First-principles data

formula, symmetry, case, method, remark, result
Mn₃O(SeO₃)₃, No. 12, -, r2SCAN+U, -, energy above hull 0.0 meV/atom; states at Fermi level 0.05 per eV per atom; unenhanced Sommerfeld coefficient 1.9 mJ/(mol K²); density 4.18 g/cm³
BaNiGe₂, No. 166, -, r2SCAN meta-GGA, -, energy above hull 55 meV/atom; cohesive energy 4.12 eV/atom; states at Fermi level 0.39 per eV per atom; unenhanced Sommerfeld coefficient 3.64 mJ/(mol K²); density 6.43 g/cm³
Co2GaAl, P4/mmm, -, DFT (PBEsol), -, lowest optical phonon at the zone centre (negative if imaginary) 195.2 cm⁻¹; mean linear thermal expansion coefficient at 300 K 10.23 10⁻⁶/K; mean Grüneisen parameter at 300 K 1.840; heat capacity at constant pressure at 300 K 91.96 J/(mol K); entropy at 298.15 K 99.48 J/(mol K)
ErHgGa, No. 186, -, "r2SCAN, harmonic, at constant volume", -, harmonic heat capacity at 298 K by r2SCAN 72.9 J/(mol K)
Sc10Ga3Ge3, P-62m, -, r2SCAN meta-GGA, -, energy above hull 0.0 meV/atom; cohesive energy 4.54 eV/atom; states at Fermi level 0.48 per eV per atom; unenhanced Sommerfeld coefficient 18.1 mJ/(mol K²); density 4.42 g/cm³
K₂Au, No. 140, -, r2SCAN meta-GGA, -, energy above hull 37 meV/atom; cohesive energy 1.91 eV/atom; states at Fermi level 0.41 per eV per atom; unenhanced Sommerfeld coefficient 2.94 mJ/(mol K²); density 3.77 g/cm³; formation energy with spin-orbit coupling -0.174 eV/atom
WVSSe₂Te, No. 156, lattice fixed to that of WMoSSe₂Te, PBEsol+DMFT, -, electronic heat capacity coefficient γ 17.580 mJ/(mol K²)
CH3NH3AsO2·H2O, P21, -, r2SCAN+rVV10, -, isochoric heat capacity (50 K) 36 J/(mol K); isochoric heat capacity (100 K) 76 J/(mol K); isochoric heat capacity (200 K) 118 J/(mol K); isochoric heat capacity (298 K) 147 J/(mol K); isochoric heat capacity (600 K) 214 J/(mol K); isochoric heat capacity (1000 K) 265 J/(mol K)
CsRb₂Cu₂Cl₆, No. 12, -, r2SCAN+rVV10, -, energy above hull 59 meV/atom; cohesive energy 3.26 eV/atom; states at Fermi level 0.57 per eV per atom; unenhanced Sommerfeld coefficient 14.7 mJ/(mol K²); density 3.05 g/cm³
CeIrIn, No. 189, -, r2SCAN meta-GGA, -, energy above hull 0.0 meV/atom; cohesive energy 5.27 eV/atom; states at Fermi level 1.23 per eV per atom; unenhanced Sommerfeld coefficient 8.70 mJ/(mol K²); density 11.32 g/cm³; formation energy with spin-orbit coupling -0.771 eV/atom
Sc₂TiNiIr₂Al₃, No. 38, -, r2SCAN meta-GGA, -, energy above hull 89 meV/atom; cohesive energy 5.56 eV/atom; states at Fermi level 0.49 per eV per atom; unenhanced Sommerfeld coefficient 10.53 mJ/(mol K²); density 7.72 g/cm³; formation energy with spin-orbit coupling -0.849 eV/atom
glassy Ge₂₉In₁₄Se₄₀Te₁₇, -, -, r2SCAN+rVV10, a learned potential made the glass, vibrational entropy at 300 K 5.15 k_B per atom; zero-point energy 23.8 meV/atom
Sc₅Rh₂, No. 15, -, r2SCAN meta-GGA, -, energy above hull 19 meV/atom; cohesive energy 5.05 eV/atom; states at Fermi level 1.02 per eV per atom; unenhanced Sommerfeld coefficient 16.80 mJ/(mol K²); density 4.84 g/cm³
Hf2FeP2, P63/mmc, -, r2SCAN meta-GGA, -, energy above hull 137 meV/atom; cohesive energy 5.85 eV/atom; states at Fermi level 0.49 per eV per atom; unenhanced Sommerfeld coefficient 5.75 mJ/(mol K²); density 10.12 g/cm³; formation energy with spin-orbit coupling -1.021 eV/atom
CaV₂Al₂₀, No. 227, -, r2SCAN meta-GGA, -, energy above hull 0.0 meV/atom; cohesive energy 3.80 eV/atom; states at Fermi level 0.30 per eV per atom; unenhanced Sommerfeld coefficient 16.1 mJ/(mol K²); density 3.01 g/cm³
NbRu2Ir, P4/mmm, -, r2SCAN meta-GGA, -, energy above hull 7 meV/atom; cohesive energy 6.90 eV/atom; states at Fermi level 0.93 per eV per atom; unenhanced Sommerfeld coefficient 8.76 mJ/(mol K²); density 13.85 g/cm³; formation energy with spin-orbit coupling -0.366 eV/atom
CaPt₂Zn, No. 166, -, r2SCAN meta-GGA, -, energy above hull 0.0 meV/atom; cohesive energy 4.65 eV/atom; states at Fermi level 0.33 per eV per atom; unenhanced Sommerfeld coefficient 3.08 mJ/(mol K²); density 11.47 g/cm³; formation energy with spin-orbit coupling -0.891 eV/atom
Sr₂CaAg₂, No. 127, -, r2SCAN meta-GGA, -, energy above hull 4 meV/atom; cohesive energy 2.53 eV/atom; states at Fermi level 0.74 per eV per atom; unenhanced Sommerfeld coefficient 8.80 mJ/(mol K²); density 4.36 g/cm³
LiSrFeF₆, No. 14, -, r2SCAN+U, -, isochoric heat capacity (50 K) 36.9 J/(mol K); isochoric heat capacity (100 K) 93.6 J/(mol K); isochoric heat capacity (200 K) 162.0 J/(mol K); isochoric heat capacity (298 K) 190.8 J/(mol K); isochoric heat capacity (600 K) 215.1 J/(mol K); isochoric heat capacity (1000 K) 220.5 J/(mol K)
delta-Pd₂Al₃, -, -, r2SCAN meta-GGA, -, vibrational entropy (50 K) 8.0 J/(mol K); vibrational entropy (100 K) 37.5 J/(mol K); vibrational entropy (200 K) 95.5 J/(mol K); vibrational entropy (298 K) 139.0 J/(mol K); vibrational entropy (600 K) 221.5 J/(mol K); vibrational entropy (1000 K) 284.0 J/(mol K)
CrRh₄, No. 87, "ε_[100] = +0.5%, uniaxial", PBEsol+DMFT, -, electronic heat capacity coefficient γ 32.790 mJ/(mol K²)
Sr₂CdC₃N₆, No. 12, -, DFT (PBEsol), -, mean electronic relative permittivity 3.635; mean linear thermal expansion coefficient at 300 K 9.393 10⁻⁶/K; mean Grüneisen parameter at 300 K 0.996; heat capacity at constant pressure at 300 K 212.9 J/(mol K); entropy at 298.15 K 262.2 J/(mol K); long-wavelength refractive index (mean over directions) 1.907
AuSn₄ (Au → Ni substitution at 2 of 4 Au sites), -, -, r2SCAN meta-GGA, -, volume change on forming from the elements -3.09 %; heat of formation -0.0900 eV/atom; energy above competing phases 0.019 eV/atom
La₁₀Si₁₇, No. 44, -, r2SCAN meta-GGA, -, energy above hull 2 meV/atom; cohesive energy 5.14 eV/atom; states at Fermi level 0.33 per eV per atom; unenhanced Sommerfeld coefficient 21.1 mJ/(mol K²); density 4.92 g/cm³
Rh₅Ir, No. 38, -, r2SCAN meta-GGA, -, energy above hull 54 meV/atom; cohesive energy 5.68 eV/atom; states at Fermi level 1.49 per eV per atom; unenhanced Sommerfeld coefficient 21.12 mJ/(mol K²); density 14.13 g/cm³; formation energy with spin-orbit coupling 0.032 eV/atom
NbAu₂Co, No. 123, -, PBEsol+DMFT, -, electronic heat capacity coefficient γ 26.432 mJ/(mol K²)
ZrTiNi, No. 129, lattice fixed to that of ZrTiPd, PBEsol+DMFT, -, electronic heat capacity coefficient γ 12.162 mJ/(mol K²)
YMgZr, Pmmn, -, r2SCAN meta-GGA, -, energy above hull 101 meV/atom; cohesive energy 3.81 eV/atom; states at Fermi level 0.77 per eV per atom; unenhanced Sommerfeld coefficient 5.46 mJ/(mol K²); density 4.28 g/cm³
IrCuO₄, No. 109, -, PBEsol+DMFT, -, electronic heat capacity coefficient γ 6.576 mJ/(mol K²)
MnCo₃Ge₂, No. 164, -, "r2SCAN, harmonic", -, "vibrational entropy at 298 K by r2SCAN 170.4 J/(mol K); highest phonon at Γ without the LO shift by r2SCAN 284 cm⁻¹; most imaginary phonon (negative, or 0 if there is none) by r2SCAN 0 cm⁻¹; lowest optical phonon at Γ (negative if imaginary) by r2SCAN 88 cm⁻¹; mean phonon frequency by r2SCAN 199 cm⁻¹; zero-point energy by r2SCAN 37.0 meV per atom"
PtRh, No. 166, -, PBEsol+DMFT, -, electronic heat capacity coefficient γ 9.434 mJ/(mol K²)
La₄Ni₃Pb₄, No. 146, -, r2SCAN meta-GGA, -, energy above hull 205 meV/atom; cohesive energy 4.11 eV/atom; states at Fermi level 0.70 per eV per atom; unenhanced Sommerfeld coefficient 18.0 mJ/(mol K²); density 8.89 g/cm³; formation energy with spin-orbit coupling -0.405 eV/atom